monoclinic SiAs (C2/m), at 300 K by r²SCAN+rVV10 => Λ_median of heat-carrying phonons 140 nm, median heat-carrier speed 2.5 km s⁻¹, median phonon scattering time for heat-carrying modes 47 ps
La6TeO12 (R-3), at 300 K by r2SCAN meta-GGA => Λ_median of heat-carrying phonons 39 nm, median heat-carrier speed 2.7 km s⁻¹, median phonon scattering time for heat-carrying modes 16 ps
NiGe3P4 (I-42m), at 300 K by r2SCAN meta-GGA => Λ_median of heat-carrying phonons 290 nm, median heat-carrier speed 3.3 km s⁻¹, median phonon scattering time for heat-carrying modes 85 ps
hafnium tantalum molybdenum oxide (HfTaMoO6) (P-31c), at 300 K by r²SCAN+U => Λ_median of heat-carrying phonons 92 nm, median heat-carrier speed 2.9 km s⁻¹, median phonon scattering time for heat-carrying modes 26 ps
Ba-Ca-Mg-Bi compound BaCaMgBi2 (Cmc2_1), at 300 K by r²SCAN+rVV10 => Λ_median of heat-carrying phonons 29 nm, median heat-carrier speed 1.6 km s⁻¹, median phonon scattering time for heat-carrying modes 19 ps
BaTiOF4 (Pbcm), at 300 K by r2SCAN meta-GGA => Λ_median of heat-carrying phonons 4.2 nm, median heat-carrier speed 2.3 km s⁻¹, median phonon scattering time for heat-carrying modes 2.2 ps
SrLaCuGaO5 (Cm), at 300 K by r2SCAN meta-GGA => Λ_median of heat-carrying phonons 19 nm, median heat-carrier speed 2.8 km s⁻¹, median phonon scattering time for heat-carrying modes 6.4 ps
palladium platinum fluoride (PdPtF6) (P2_1/c), at 300 K by r2SCAN meta-GGA => Λ_median of heat-carrying phonons 31 nm, median heat-carrier speed 2.7 km s⁻¹, median phonon scattering time for heat-carrying modes 11 ps